r²SCAN run on LaIr2 (Fd-3m) finished: total magnetic moment = 0.00 μB per formula unit
GGA-PBEsol run on Cs2ThF6 (C2/m) finished: total magnetic moment = 0.00 μB per formula unit
r²SCAN run on Li2Sc2PaSe6 (C2/m, monoclinic) finished: total magnetic moment = 1.00 μB per formula unit
r²SCAN+U+rVV10 run on KMn5Br12 (C2/m, monoclinic) finished: total magnetic moment = 24.00 μB per formula unit
r²SCAN run on Zr2AuIn2 (Fdd2, orthorhombic) finished: total magnetic moment = 0.00 μB per formula unit
r²SCAN run on Ni3PO7 (R3m, rhombohedral) finished: total magnetic moment = 0.00 μB per formula unit
r²SCAN+U+rVV10 run on MoReCl7 (P2_1/c, monoclinic) finished: total magnetic moment = 6.00 μB per formula unit
r²SCAN run on TmCrGe (Cmcm) (remark: 4f moments left out) finished: total magnetic moment = 0.00 μB per formula unit
DFT-LDA run on SnCu3Hf4O12 (Im-3) (remark: another spin order may be lower) finished: total magnetic moment = 3.0 μB per formula unit
r²SCANh run on alpha-Sr2CrO4 (I4/mmm) finished: total magnetic moment = 0.00 μB per formula unit
r²SCAN run on monoclinic LiYO2 (P21/c) finished: total magnetic moment = 0.00 μB per formula unit
DFT-LDA run on WVSe2Te2 (P-6m2, hexagonal) (remark: another spin order may be lower) finished: total magnetic moment = 0.68 μB per formula unit
r²SCAN run on Ni4Cu20Be22PbSn (P4mm, tetragonal) (remark: the magnetic order is undecided) finished: total magnetic moment = 0.01 μB per formula unit
r²SCAN+rVV10 run on BiFeInTe4 (P2_1/c, monoclinic) finished: total magnetic moment = 0.00 μB per formula unit
r²SCAN run on GaGe2 (I4_1/amd, tetragonal) finished: total magnetic moment = 0.00 μB per formula unit
r²SCAN run on BaPdSi2 (Pmmn) finished: total magnetic moment = 0.00 μB per formula unit
r²SCAN0 run on La2Sm3Th3O12 (R3m, rhombohedral) (remark: 4f moments left out; the magnetic order is undecided) finished: total magnetic moment = 1.0 μB per formula unit
r²SCAN+rVV10 run on K4Sn3GeO6 (R3, rhombohedral) finished: total magnetic moment = 0.00 μB per formula unit
r²SCAN+U run on Cs2NiAuO4 (C2/m) (remark: the magnetic order is undecided) finished: total magnetic moment = 1.00 μB per formula unit
r²SCAN run on Cu2CdSiS4 (I-42m, tetragonal) finished: total magnetic moment = 0.00 μB per formula unit
LAK run on WCrS6 (P4/nmm, tetragonal) (remark: another spin order may be lower) finished: total magnetic moment = 0.54 μB per formula unit
r²SCAN run on GdVB4 (Pbam, orthorhombic) (remark: the magnetic order is undecided) finished: total magnetic moment = 6.90 μB per formula unit
r²SCAN+U run on Ag2MnOF4 (P4/m, tetragonal) finished: total magnetic moment = 0.00 μB per formula unit
r²SCAN run on ZrMn2Co2Cu (Imm2, orthorhombic) (remark: not the ground state; doubtful: it relaxed to a cell whose proportions differ from the given one's by over 8%) finished: total magnetic moment = 8.80 μB per formula unit
HSE run on La8V7TcO32 (P1, triclinic) (remark: the magnetic order is undecided) finished: total magnetic moment = 2.00 μB per formula unit
r²SCAN+rVV10 run on Ba6Bi3O2 (I4/mmm, tetragonal) finished: total magnetic moment = 0.00 μB per formula unit
r²SCAN run on Hf3Ag4Sn4 (P-43m, cubic) finished: total magnetic moment = 0.00 μB per formula unit
r²SCAN run on PbTe2 (Pa-3) finished: total magnetic moment = 0.00 μB per formula unit
r²SCAN+rVV10 run on Sb2S3 (Cm, monoclinic) finished: total magnetic moment = 0.00 μB per formula unit
r²SCAN+rVV10 run on Na2BaSbH (P4/mmm, tetragonal) finished: total magnetic moment = 0.00 μB per formula unit
GGA-PBEsol run on BaTlPb (P3m1, trigonal) finished: total magnetic moment = 0.00 μB per formula unit
GGA-PBEsol run on MnCo5Ni2 (I4/mmm, tetragonal) (remark: another spin order may be lower) finished: total magnetic moment = 11.31 μB per formula unit